Calculations on monoclinic AgVMoTeO8 (space group C2) with DFT-r2SCAN yield a M_tot per f.u. of 0.00 Bohr magnetons.